AcInPuO₆ (P-31c); DFT-r2SCAN; ab-plane hole mass 5.1 mₑ; m_h* (∥ c) 14 mₑ
Gd5AsSb4 (I4/mmm); MS-PBEl; density of states N(E) averaged over approximately E_F ± 0.2 eV 0.124 states/eV per atom; spin polarisation near the Fermi level 32.12 %; maximum spin magnetic moment on a single atom 6.864 Bohr magnetons
MnHfSe4 (P2/m); r²SCAN+rVV10; density of states at the Fermi energy 0.042 per eV per atom
4H-carborundum, defect pair of O in an interstitial position and B substituting for Si; DFT-HSE06 (remark: B_Si–O_i can rearrange into a lower defect; shallow levels aren't counted); lowest charge at which the defect is stable -1 e
Ba₂GaSnN (P2₁/m); r²SCAN+rVV10; L* value 67; a* value -3; b* 3; CIELAB chroma C* 4
Sc₆P₅Se (C2/m); DFT-r2SCAN; ΔE_f -1.77 eV/atom
Sr₃Ti₃O₈ (Pmma); DFT-r2SCAN (remark: the magnetic order is undecided); maximum on-site magnetic moment 0.58 Bohr magnetons; magnetic polarization J 0.03 T; absolute spin polarisation at the Fermi level 62 %; magnetic energy difference ΔE = E_other − E_FM (lowest-energy other order) -55 meV per magnetic atom
Mg₄Pd₅Sb₄ (R3m); DFT-r2SCAN; density of states at the Fermi energy 0.37 per eV per atom
MgAlGaSnAs₄ (I-4), at 2 GPa; HISS; lowest optical phonon frequency at Γ (imaginary shown as negative) 79.36 cm^-1
zincblende indium(III) phosphide; DFT-r2SCAN; mass per unit volume 4.70 g cm⁻³; E_compound − E_competing phases -281 meV atom⁻¹; cohesive energy of the solid 3.27 eV/atom [measured: density 4.787 g/cm³ (300 K), cohesive energy 3.48 eV per atom]
iron digermanide (P4₂/mnm); DFT-PBEsol; polycrystalline shear modulus in the Voigt-Reuss-Hill approximation 63.81 GPa; Young's modulus (Voigt–Reuss–Hill average) 164.7 GPa; second-order elastic constant C11 183.0 GPa; second-order elastic constant C12 159.0 GPa; second-order elastic constant C13 62.62 GPa; second-order elastic constant C33 248.4 GPa
YMoN₃ (Ama2); DFT-HSE06; theoretical energy gap 1.98 eV
Ta2FePt6 (C2/m); DFT-r2SCAN; average QTAIM atomic volume of Ta 11.9 Å³; average QTAIM atomic volume of Fe 10.5 Å³; average QTAIM atomic volume of Pt 17.3 Å³
SrHfAs₂ (R-3m); DFT-r2SCAN; elastic stiffness constant C11 138 GPa; elastic stiffness constant C12 35.2 GPa; elastic stiffness constant C13 47.0 GPa; elastic stiffness constant C33 135 GPa; elastic stiffness constant C44 62.4 GPa; elastic stiffness constant C14 20.8 GPa
ordered W₀.₈₇₅Mo₀.₁₂₅ (Im-3m), at 600 K; DFT-r2SCAN; median mean free path of heat carriers 51 nm; median group velocity of heat-carrying phonons 2.6 km/s; median phonon scattering time for heat-carrying modes 23 ps
NiCrO4 (Cmcm); DFT-HSE06; largest unsigned sphere-projected magnetic moment among nickel sites 1.69 Bohr magnetons [measured: ordered moment 1.28 μB (orthorhombic, for Ni, 4.2 K)]